Simulation summary

1. Ba$_2$Pt$_6$SnSi (space group #12): DFT (r2SCAN) Ba 5d partial density of states at the Fermi level per eV per Ba atom 0.15, Pt 5d partial density of states at the Fermi level per eV per Pt atom 0.18, Sn 5s partial density of states at the Fermi level per eV per Sn atom 0.027, Sn 5p partial density of states at the Fermi level per eV per Sn atom 0.33, Si 3p partial density of states at the Fermi level per eV per Si atom 0.27
2. CeCu2Si2 (space group I4/mmm): rev-vdW-DF2 site-resolved spin magnetic moment of Ce 0.46 μB; vs measured: ordered moment 0.1 μB (ThCr2Si2 type, for Ce, A-type, slight Si excess, spin-density wave, approximate)
3. NaGaAsH (space group #186), on the lattice of NaGaPH: hybrid DFT (HSE06) strong optical absorption onset E$_{onset}$ at 10 μm⁻¹ 3.525 eV, R(589 nm) 22.35 %, n(589 nm) 2.793, optical extinction coefficient at a wavelength of 589 nm 0.000, n(193 nm) 1.883, optical extinction coefficient at a wavelength of 193 nm 1.920
4. NiPt$_6$Si$_2$ (space group #12): DFT (r2SCAN) Ni 3d partial density of states at the Fermi level per eV per Ni atom 0.83, Pt 5d partial density of states at the Fermi level per eV per Pt atom 0.41, Si 3p partial density of states at the Fermi level per eV per Si atom 0.14
5. HfRhZn$_2$ (space group #59): DFT (r2SCAN) imaginary part of the interband dielectric function at 3 eV 14, imaginary part of the interband dielectric function at 5 eV 13
6. Sr$_3$RhIn$_3$Sn$_2$ (space group #189): DFT (r2SCAN) real permittivity ε′ at 633 nm -2.1, dielectric loss factor ε″ at 633 nm wavelength 20
7. Rh$_2$Ni$_4$AlGe$_5$ (space group #139): hybrid DFT (HSE06) formation energy -0.31 eV/atom
8. V4Fe2Si5 (space group Ibam): DFT (r2SCAN) average frequency weighted by the V partial VDOS 241 cm^-1, average frequency weighted by the Fe partial VDOS 229 cm^-1, average frequency weighted by the Si partial VDOS 337 cm^-1